Within WC, Cu₂ScYTe₄ (No. 10) (remark: doubtful: it includes the strain energy of another functional's geometry) is found to have an E_f of -0.77 eV atom⁻¹.

Within HSEsol, a (311)-oriented surface of PtMn₃ (No. 221) (5.4 Å thin film) (remark: doubtful: the result may owe much to the strain of another method's geometry) is found to have a net spin moment of 3.21 Bohr magnetons per atom.

Within r2SCAN+rVV10, BiTeCl (No. 156) is found to have an energy offset between the first and second valence bands of 0.38 eV.

In the lab, unstrained TiN (Fm-3m) shows a plasma energy of 7 eV. osbornite (TiN) ((001)-plane biaxial strain: +0.5%) was studied in DFT (PBEsol), where its D(E) averaged from about 0.2 eV below to about 0.2 eV above EF equals 0.404 states/eV per atom, its mean carrier speed at the Fermi energy equals 7.275 10⁵ m/s, its direction-averaged ωp equals 7.856 eV, its unscreened plasma energy in the basal plane equals 7.829 eV, its c-axis unscreened plasma energy equals 7.911 eV and its direction-averaged ρλ equals 5.994 10⁻¹⁶ Ω m².

Within r2SCAN+U, CoLi₄PoO₆ (No. 5) is found to have a mean local plus induced spin moment per Co atom of 3 μ_B.

Within r2SCAN+rVV10, monolayer phosphorene on Ga(010) (remark: the sheet didn't stay whole) is found to have a Wad (unrelaxed) of 1.214 J/m2, a vertical separation dz at the interface of 2.409 Å, a contact work function of 4.878 eV and a sheet-induced vacuum level shift of -0.039 eV.

Mn₃P (No. 82) (+1.6% uniaxial strain parallel to [001]) was studied in DFT (PBEsol) (remark: doubtful), where its D(E) averaged from about 0.4 eV below to about 0.4 eV above EF equals 1.171 states/eV per atom, its highest spin moment of any atom equals 0.729 μ_B and its total energy per atom referenced to zero strain equals 2.930 meV/atom.

In experiments on PtCo (P4/mmm), the formation enthalpy is -26.8 kJ/mol (ordered). PtCo (No. 141) was studied in r2SCAN meta-GGA, where its E_f equals -0.10 eV atom⁻¹.

Within r2SCAN shifted to the HSE06 gap, CsLiSO₃·2H₂O (No. 8) is found to have a principal index of refraction at λ = 589 nm with vibration direction 37° from c of 1.56, a principal refractive index at 589 nm (18° from a) of 1.59 and a RI at 589 nm (along b) of 1.60.

Within r2SCAN+rVV10, AuGeF₆ (No. 2) is found to have a C24 of 6.6 GPa, a C25 of -11.4 GPa, a C26 of -1.8 GPa, a C34 of -10.1 GPa, a C35 of 7.3 GPa and a C36 of -3.3 GPa.

Within r2SCAN meta-GGA, Tl₃LaB₄O₁₂ (No. 155) is found to have an energy above hull (E_hull) of 33 meV/atom, an E_coh of 5.53 eV atom⁻¹, a mass per unit volume of 6.61 g/cm³ and a spin-orbit-corrected formation energy per atom of -2.065 eV atom⁻¹.

Within HSE06 hybrid DFT, N on S's site next to W on Mo's site in 2H-MoS2 (P63/mmc) (remark: shallow levels aren't counted) is found to have a most positive stable charge state of 0 e and a minimum stable defect charge q of -1 e.

Al₂GaCu₉ (No. 123) was studied in r2SCAN meta-GGA, where its width of the hyperbolic region equals 0.00 eV and its average interband contribution to Im(ε) in the 800–2500 nm range equals 6.6.

Within r2SCAN+rVV10, PaOTeI (R3m) is found to have a CBM effective mass of 2.90 m0.

Within r2SCAN meta-GGA, SnCa₂Ge (No. 38) is found to have a Re(ε) at 633 nm of 16 and an imaginary part of the dielectric function at 633 nm of 10.

Within DFT (PBEsol), Mg₂GeSe₄ (No. 227) (P = 1.5 GPa) is found to have a lowest optical-branch frequency at the BZ center (negative for an imaginary mode) of 49.16 cm⁻¹.